First-principles data

compound; space group; method; unit-cell volume [Å³]; number of formula units Z
Pt7Al3; C2/m, monoclinic; DFT-r2SCAN; 294.3; 2
Ge3SiO8; P2/m, monoclinic; rigid-ion Morse (force field); 109.6; 1